First-principles data

GeGaAsTe (P3m1)
functional: PBEsol on HSE06 bands + SOC
one-third of the trace of the electron mobility tensor at 300 K: 2432 cm2/V·s
μ$_e$ in the basal plane at 300 K: 2326 cm2/V·s
electron mobility along the c axis at 300 K: 2643 cm2/V·s
hole mobility μ$_h$ at 300 K (averaged over directions): 1269 cm2/V·s
basal-plane μ$_p$ at 300 K: 764.9 cm2/V·s
mobility of holes in the c direction at 300 K: 2277 cm2/V·s

InGaAl2N4 (#82), under biaxial strain of -1.5% in the (001) plane
functional: PBEsol on HSE06 bands + SOC
one-third of the trace of the electron mobility tensor at 300 K: 764.1 cm2/V·s
electron mobility μ$_n$ (avg. in strained plane, T = 300 K): 793.2 cm2/V·s
out-of-plane electron mobility at 300 K under in-plane strain: 705.8 cm2/V·s
hole mobility μ$_h$ at 300 K (averaged over directions): 29.45 cm2/V·s
average hole mobility in the strained plane at 300 K: 32.75 cm2/V·s
hole mobility perpendicular to the strained plane at 300 K: 22.84 cm2/V·s